Compound, Symmetry, Method, Result
chalcopyrite GaAlN2, -, PET-MAD-S 1.6 (machine-learned potential), unit cell volume 174.4 Å³; number of formula units Z 4
ScAuSi, No. 194, DFT-r2SCAN, unit cell volume 109.6 Å³; number of formula units Z 2
CsRb2SbF6, No. 146, DFT-PBEsol, unit cell volume (hexagonal axes) 652.6 Å³; number of formula units Z 3
RbV3O6F, No. 148, PBE+U, "unit cell volume (hexagonal axes, Z = 6) 795.3 Å³"
Ga5P3As2, No. 119, DFT-PBEsol, unit cell volume 421.6 Å³; number of formula units Z 2
HfZrTi2N4, No. 10, DFT-PBEsol, unit cell volume 83.78 Å³; number of formula units Z 1
Ca4LaB3O10, No. 8, DFT-r2SCAN, unit cell volume 465.0 Å³; number of formula units Z 2
MgNiMnF6, No. 14, r²SCAN+U, unit cell volume (Z = 4) 414.0 Å³